Calculated properties

| crystal | space group | case | theory | remark | result |
|---|---|---|---|---|---|
| monoclinic Ca2CuGe2 | C2/m | (20-1) face, terminated by Ca over CaGe | r²SCAN | - | outer atoms move out from slab middle (Ca) -0.01 Å |
| cubic Ga4Mn | Im-3m | (110) face, terminated by a half-occupied layer of Ga over MnGa2 | r²SCAN | - | outer atoms move out from slab middle (Ga) -0.12 Å |
| orthorhombic Mg6Pd | Cmcm | (110) face, terminated by Mg over 2 Mg | r²SCAN | - | outer atoms move out from slab middle (Mg) -0.44 Å |
| tetragonal Al2AsCuSe2 | I-4m2 | (116) face, terminated by Al2AsCuSe2 over Al2AsCuSe2 | r²SCAN | - | outer atoms move out from slab middle (Al) -0.55 Å; outer atoms move out from slab middle (As) 0.21 Å; outer atoms move out from slab middle (Cu) -0.59 Å |
| alpha-dicalcium silicate hydrate (Ca2H2O5Si) | - | (010) face, terminated by CaO2 over CaO | r²SCAN | - | outer atoms move out from slab middle (Ca) -0.11 Å |
| monoclinic C5Ca4Ni3 | C2/m | (001) face, terminated by Ca over C | r²SCAN | - | outer atoms move out from slab middle (Ca) -0.22 Å |
| monoclinic Mn3O4Rb2 | C2/c | (010) face, terminated by 2 Rb (out of Rb2Mn2O2) over 2 O, Mn2O2 (out of Rb2Mn2O2) and Mn | r2SCAN+U | The ionisation energy lies outside the usual range, so it may be wrong | outer atoms move out from slab middle (Rb) -0.05 Å |
| tetragonal Ni2Sn2Sr | P4/nmm | (101) face, terminated by a half-occupied layer of Sr over NiSn | r²SCAN | - | outer atoms move out from slab middle (Sr) -0.19 Å |
| monoclinic La2O4Zn | C2/m | (111) face, terminated by Zn over O | r²SCAN | - | outer atoms move out from slab middle (Zn) -0.37 Å |
| tetragonal Ag3RuSc2 | P4/mmm | (100) face, terminated by a half-occupied layer of RuAg2 over Sc2Ag | r²SCAN | - | outer atoms move out from slab middle (Ru) -0.43 Å |
| monoclinic CsWCl6 (cesium hexachlorotungstate(V)) | C2/c | (111) face, terminated by Cl over Cl, Cl, Cl and Cs | r2SCAN+U+rVV10 | - | outer atoms move out from slab middle (Cl) 0.02 Å |
| ScCu2Al | Fm-3m | (100) surface, ending in half a plane of Cu over ScAl | r²SCAN | - | outer atoms move out from slab middle (Cu) -0.17 Å |
| tetragonal La2MgPt4Si3 | P-4m2 | (112) face, terminated by PtSi over La2MgPt2Si | r²SCAN | - | outer atoms move out from slab middle (Pt) -0.28 Å; outer atoms move out from slab middle (Si) -0.28 Å |
| La5Sb3 | P63/mcm | (10-11) surface, ending in half a plane of La over Sb, La, LaSb, La, Sb, 2 La and Sb | r2SCAN+rVV10 | - | outer atoms move out from slab middle (La) -0.31 Å |
| hexagonal In3PdPt2Y3 | P-62m | (10-10) face, terminated by a half-occupied layer of YPdIn over In | r²SCAN | - | outer atoms move out from slab middle (Y) -0.34 Å; outer atoms move out from slab middle (Pd) -0.23 Å; outer atoms move out from slab middle (In) 0.13 Å |
| BaCo2Ge2 | I4/mmm | (101) surface, ending in Ge over Co | r²SCAN | - | outer atoms move out from slab middle (Ge) 0.12 Å |
| monoclinic cerium orthoniobate | - | (010) face, terminated by 2 O over Ce | r2SCAN+U | - | outer atoms move out from slab middle (O) -0.06 Å |
| tetragonal BaLaO | P4/nmm | (101) face, terminated by Ba over O | r2SCAN+rVV10 | - | outer atoms move out from slab middle (Ba) -0.12 Å |
| monoclinic BaO8P2Si | C2/m | (001) face, terminated by a half-occupied layer of Ba over O | r²SCAN | - | outer atoms move out from slab middle (Ba) -0.35 Å |
| YOF | Pnma | (100) surface, ending in O over Y | r²SCAN | - | outer atoms move out from slab middle (O) -0.09 Å |
| tetragonal Bi2OS2 | P4/nmm | (101) face, terminated by BiS over O | r2SCAN+rVV10 | - | outer atoms move out from slab middle (Bi) -0.30 Å; outer atoms move out from slab middle (S) -0.10 Å |
| triclinic BiBr4Te2 | P-1 | (-111) face, terminated by Br over Br and Br | r2SCAN+rVV10 | - | outer atoms move out from slab middle (Br) -0.09 Å |
| monoclinic InVO4 | C2/m | (110) surface, ending in O over O and In | r²SCAN | - | outer atoms move out from slab middle (O) -0.13 Å |
| monoclinic GePdSe4 | P2/m | (001) face, terminated by 2 Se over PdGe | r2SCAN+rVV10 | - | outer atoms move out from slab middle (Se) 0.04 Å |